Simulation summary

Within DFT-r2SCAN, Ti2Ni2SnSb (I-42d) (at a temperature of 600 K) (remark: metallic, and in good metals electrons carry most of the heat; the lattice part leaves out scattering by electrons, so may be too high) is found to have a lattice thermal conductivity within one 100 nm grain (a) of 4.3 W/(m K), a lattice thermal conductivity within one 100 nm grain (b) of 4.3 W/(m K) and a lattice thermal conductivity within one 100 nm grain (c) of 4.2 W/(m K).

The (100) surface of rhodium(III) oxide(II) was studied in DFT-r2SCAN, where its surface energy equals 1.57 J/m².

Ta6Cu3Ag (Amm2) was studied in DFT-r2SCAN, where its lowest optical phonon at the zone centre (negative if imaginary) equals 63.75 cm⁻¹.

NH4V(NH3)O(PO4) (P21) was studied in r2SCAN+U+rVV10, where its switching barrier upper bound equals 123 meV/atom.

Within r2SCAN+rVV10, CsHf2Br9 (P2/c) is found to have an elastic constant (C11) of 23.0 GPa, an elastic constant (C12) of 6.8 GPa, an elastic constant (C13) of 11.3 GPa, an elastic constant (C22) of 22.7 GPa, an elastic constant (C23) of 6.9 GPa and an elastic constant (C33) of 26.4 GPa.

BaMg6Ge2 (P4/mmm) was studied in DFT-r2SCAN, where its energy of formation equals -0.30 eV per atom.

PbFI on BiClTe was studied in r2SCAN+rVV10, where its binding energy equals 10.06 meV/Å² and its spacing equals 3.818 Å.

Within r2SCAN+rVV10 with HSE06 band edges, Sb_Te in LaSb3Te6 (P21/m) (atomic position 2e: 0.13, 0.25, 0.48) is found to have a transition level above valence band (0/-1) of 0.01 eV and a transition level below conduction band (0/-1) of 0.83 eV.